Within r2SCAN with HSE06 band edges, a vacancy on the Co sublattice (VCo) in YCoO₃ (#62) (remark: further charges may be stable) is found to have a (2−/3−) thermodynamic transition level above the valence band edge of 0.86 eV and a (2−/3−) thermodynamic transition level below the conduction band edge of 2.31 eV.
Within hybrid DFT (HSE06), a vacancy on the As sublattice (VAs) in ZnAlAsS (#160) (remark: further charges may be stable) is found to have a (3+/+) thermodynamic transition level above the valence band edge of 0.31 eV, a (3+/+) thermodynamic transition level below the conduction band edge of 1.96 eV, a (+/−) thermodynamic transition level above the valence band edge of 1.26 eV and a (+/−) thermodynamic transition level below the conduction band edge of 1.01 eV.
Within r2SCAN with HSE06 band edges, a vacancy on the As sublattice (VAs) in tetragonal As₂O₅ (4a site at (0.1, 0.1, 0)) is found to have a (3+/2+) thermodynamic transition level above the valence band edge of 0.99 eV, a (3+/2+) thermodynamic transition level below the conduction band edge of 2.69 eV, a (2+/+) thermodynamic transition level above the valence band edge of 1.08 eV, a (2+/+) thermodynamic transition level below the conduction band edge of 2.60 eV, a (+/0) thermodynamic transition level above the valence band edge of 1.76 eV and a (+/0) thermodynamic transition level below the conduction band edge of 1.92 eV.
Rh on the Si site (RhSi) in amorphous SiN₁.₃₃₃ (site-averaged) was studied in hybrid DFT (HSE06) (remark: this method failed its lab check in oxides; a learned potential made the glass), where its (2−/3−) thermodynamic transition level above the valence band edge equals 3.08 eV, its (2−/3−) thermodynamic transition level below the conduction band edge equals 1.13 eV, its (0/2−) thermodynamic transition level above the valence band edge equals 1.89 eV and its (0/2−) thermodynamic transition level below the conduction band edge equals 2.32 eV.
The Mo-C pair (MoIn–CO) in bixbyite In₂O₃ (#206) was studied in hybrid DFT (HSE06) (remark: a level of C_O–Mo_In may be missing; at or just beyond a band edge in HSE06), where its (+/0) thermodynamic transition level above the valence band edge equals 2.88 eV and its (+/0) thermodynamic transition level below the conduction band edge equals -0.28 eV.
Within hybrid DFT (HSE06), interstitial Sr (Srᵢ) in Ba₂SrSeO₆ (#225) (remark: further charges may be stable) is found to have a (2+/0) thermodynamic transition level above the valence band edge of 2.59 eV and a (2+/0) thermodynamic transition level below the conduction band edge of 1.98 eV.
Mg on the Cu site (MgCu) in La₃CuSiS₇ (#173) was studied in r2SCAN with HSE06 band edges, where its (+/0) thermodynamic transition level above the valence band edge equals 2.61 eV and its (+/0) thermodynamic transition level below the conduction band edge equals 0.06 eV.
Within hybrid DFT (HSE06), Mg on the Sc site (MgSc) in ordered Sc₀.₁₂₅Ga₀.₈₇₅N (#8) (remark: further charges may be stable) is found to have a (0/−) thermodynamic transition level above the valence band edge of 0.50 eV and a (0/−) thermodynamic transition level below the conduction band edge of 2.89 eV.
Within hybrid DFT (HSE06), Nb on the Zr site (NbZr) in ZrF₄ (#14) is found to have a (+/0) thermodynamic transition level above the valence band edge of 4.92 eV and a (+/0) thermodynamic transition level below the conduction band edge of 2.92 eV.
Within hybrid DFT (HSE06), the vacancy-Ga pair (VSi–GaSi) in 4H-SiC (remark: Ga_Si–v_Si(+1) can rearrange into a lower defect; Ga_Si–v_Si(0) can rearrange into a lower defect; Ga_Si–v_Si can rearrange into a lower defect; at or just beyond a band edge in HSE06) is found to have a (+/0) thermodynamic transition level above the valence band edge of -0.09 eV and a (+/0) thermodynamic transition level below the conduction band edge of 3.23 eV.
Li on the Sr site (LiSr) in Ba₂SrWO₆ (#148) was studied in hybrid DFT (HSE06), where its (+/−) thermodynamic transition level above the valence band edge equals 1.34 eV and its (+/−) thermodynamic transition level below the conduction band edge equals 3.10 eV.
Within hybrid DFT (HSE06), La on Ca's site in CaAu2O4 (I41/a) (remark: further charges may be stable) is found to have a (+/0) thermodynamic transition level above the valence band edge of 3.03 eV and a (+/0) thermodynamic transition level below the conduction band edge of 0.32 eV.
Within hybrid DFT (HSE06), Cs vacancy in CsMgH3 (R-3m) (site 3a at 0 0 0) (remark: further charges may be stable) is found to have a (0/−) thermodynamic transition level above the valence band edge of 1.03 eV and a (0/−) thermodynamic transition level below the conduction band edge of 2.65 eV.
A vacancy on the Sc sublattice (VSc) in ScInS₃ (#36) was studied in r2SCAN+rVV10 with HSE06 band edges (remark: further charges may be stable), where its (3+/+) thermodynamic transition level above the valence band edge equals 0.01 eV, its (3+/+) thermodynamic transition level below the conduction band edge equals 2.67 eV, its (+/−) thermodynamic transition level above the valence band edge equals 0.75 eV, its (+/−) thermodynamic transition level below the conduction band edge equals 1.92 eV, its (−/2−) thermodynamic transition level above the valence band edge equals 1.19 eV and its (−/2−) thermodynamic transition level below the conduction band edge equals 1.48 eV.
Sr on the Ag site (SrAg) in CsAgHfTe₃ (#11) was studied in DD-RSH-CAM, where its (+/0) thermodynamic transition level above the valence band edge equals 0.92 eV and its (+/0) thermodynamic transition level below the conduction band edge equals 0.05 eV.
Within r2SCAN with HSE06 band edges, Pm on Zn's site in ZnGa2Se4 (P-42m) (remark: 4f levels left out) is found to have a (+/0) thermodynamic transition level above the valence band edge of 2.15 eV and a (+/0) thermodynamic transition level below the conduction band edge of 0.02 eV.
Within hybrid DFT (HSE06), the S-Ga pair (SO–GaSi) in low quartz (SiO₂) is found to have a (2+/+) thermodynamic transition level above the valence band edge of 1.35 eV, a (2+/+) thermodynamic transition level below the conduction band edge of 6.43 eV, a (+/0) thermodynamic transition level above the valence band edge of 2.15 eV, a (+/0) thermodynamic transition level below the conduction band edge of 5.64 eV, a (0/−) thermodynamic transition level above the valence band edge of 2.86 eV and a (0/−) thermodynamic transition level below the conduction band edge of 4.92 eV.
N on the Te site (NTe) in AgAl₃As₂Te₂ (#115) was studied in hybrid DFT (HSE06), where its (0/−) thermodynamic transition level above the valence band edge equals 0.09 eV and its (0/−) thermodynamic transition level below the conduction band edge equals 1.44 eV.
Ni on the Sr site (NiSr) in cubic SrTiO₃ (#221) was studied in hybrid DFT (HSE06) (remark: The perfect crystal gains by a distortion that a defect or a carrier set off in another calculation, so it is probably unstable at 0 K, and these numbers are for the undistorted form), where its (2+/+) thermodynamic transition level above the valence band edge equals 0.21 eV, its (2+/+) thermodynamic transition level below the conduction band edge equals 3.12 eV, its (+/0) thermodynamic transition level above the valence band edge equals 1.14 eV, its (+/0) thermodynamic transition level below the conduction band edge equals 2.20 eV, its (0/−) thermodynamic transition level above the valence band edge equals 2.88 eV and its (0/−) thermodynamic transition level below the conduction band edge equals 0.46 eV.
Si on Al's site in Sr2TbAlSe5 (Cmc21) was studied in hybrid DFT (HSE06) (remark: 4f levels left out), where its (+/0) thermodynamic transition level above the valence band edge equals 1.85 eV, its (+/0) thermodynamic transition level below the conduction band edge equals 0.61 eV, its (0/−) thermodynamic transition level above the valence band edge equals 2.11 eV and its (0/−) thermodynamic transition level below the conduction band edge equals 0.35 eV.
A vacancy on the H sublattice (VH) in LiMg₄Os₂H₁₃ (#194) (2b site (0, 0, 0.25)) was studied in r2SCAN with HSE06 band edges (remark: further charges may be stable), where its (+/0) thermodynamic transition level above the valence band edge equals 3.16 eV, its (+/0) thermodynamic transition level below the conduction band edge equals 1.43 eV, its (0/−) thermodynamic transition level above the valence band edge equals 3.48 eV and its (0/−) thermodynamic transition level below the conduction band edge equals 1.11 eV.
Within hybrid DFT (HSE06), Zr on the Pr site (ZrPr) in Na₅Pr₄Si₄O₁₆F (#82) (remark: 4f levels left out) is found to have a (+/0) thermodynamic transition level above the valence band edge of 5.21 eV and a (+/0) thermodynamic transition level below the conduction band edge of 1.03 eV.
Within hybrid DFT (HSE06), N on the O site (NO) in SrCu₂O₂ (#141) is found to have a (+/0) thermodynamic transition level above the valence band edge of 0.24 eV, a (+/0) thermodynamic transition level below the conduction band edge of 2.95 eV, a (0/−) thermodynamic transition level above the valence band edge of 1.14 eV and a (0/−) thermodynamic transition level below the conduction band edge of 2.05 eV.
A vacancy on the O sublattice (v_O) in zircon-type BiVO₄ was studied in DD-RSH-CAM (remark: further charges may be stable), where its (2+/+) thermodynamic transition level above the valence band edge equals 2.47 eV, its (2+/+) thermodynamic transition level below the conduction band edge equals 2.21 eV and its (+/0) thermodynamic transition level above the valence band edge equals 4.50 eV.
S on the F site (SF) in LiAsF₆ (#148) was studied in r2SCAN with HSE06 band edges (remark: further charges may be stable), where its (0/−) thermodynamic transition level above the valence band edge equals 6.07 eV and its (0/−) thermodynamic transition level below the conduction band edge equals 2.31 eV.
Within hybrid DFT (HSE06), interstitial Al (Alᵢ) in Lu₃AlO₆ (#36) is found to have a (3+/+) thermodynamic transition level above the valence band edge of 4.15 eV, a (3+/+) thermodynamic transition level below the conduction band edge of 1.64 eV, a (+/0) thermodynamic transition level above the valence band edge of 5.26 eV and a (+/0) thermodynamic transition level below the conduction band edge of 0.53 eV.
Within DD-RSH-CAM, a vacancy on the O sublattice (VO) in Sr₃ZnPtO₆ (#167) (remark: further charges may be stable) is found to have a (2+/+) thermodynamic transition level above the valence band edge of 1.16 eV, a (2+/+) thermodynamic transition level below the conduction band edge of 4.51 eV, a (+/0) thermodynamic transition level above the valence band edge of 2.31 eV and a (+/0) thermodynamic transition level below the conduction band edge of 3.36 eV.
Within DD-RSH-CAM, interstitial H in CaCu2S2 (P-3m1) is found to have a (+/0) thermodynamic transition level above the valence band edge of 1.34 eV, a (+/0) thermodynamic transition level below the conduction band edge of 1.61 eV, a (0/−) thermodynamic transition level above the valence band edge of 1.50 eV and a (0/−) thermodynamic transition level below the conduction band edge of 1.45 eV.
Si on B's site in Ba3Si2B6O16 (P-1) (site 2i at 0.32 0.76 0.3) was studied in hybrid DFT (HSE06) (remark: further charges may be stable), where its (+/−) thermodynamic transition level above the valence band edge equals 5.32 eV, its (+/−) thermodynamic transition level below the conduction band edge equals 2.05 eV, its (−/3−) thermodynamic transition level above the valence band edge equals 6.82 eV and its (−/3−) thermodynamic transition level below the conduction band edge equals 0.55 eV.
Al on Sn's site in Sn7GeO16 (Immm) (site 2a at 0 0 0) was studied in r2SCAN with HSE06 band edges (remark: further charges may be stable), where its (0/−) thermodynamic transition level above the valence band edge equals 0.97 eV and its (0/−) thermodynamic transition level below the conduction band edge equals 1.87 eV.
Within hybrid DFT (HSE06), Nb on the Hf site (NbHf) in Hf₃O₃N₂ (#8) (2a site at (0.73, 0, 0.88)) (remark: further charges may be stable) is found to have a (+/0) thermodynamic transition level above the valence band edge of 3.17 eV, a (+/0) thermodynamic transition level below the conduction band edge of 1.38 eV, a (0/−) thermodynamic transition level above the valence band edge of 3.52 eV, a (0/−) thermodynamic transition level below the conduction band edge of 1.03 eV, a (−/3−) thermodynamic transition level above the valence band edge of 4.20 eV and a (−/3−) thermodynamic transition level below the conduction band edge of 0.34 eV.
Interstitial O (Oᵢ) in HP-clinoenstatite MgSiO₃ was studied in hybrid DFT (HSE06) (remark: further charges may be stable), where its (+/0) thermodynamic transition level above the valence band edge equals 0.62 eV, its (+/0) thermodynamic transition level below the conduction band edge equals 6.01 eV, its (0/2−) thermodynamic transition level above the valence band edge equals 2.90 eV and its (0/2−) thermodynamic transition level below the conduction band edge equals 3.74 eV.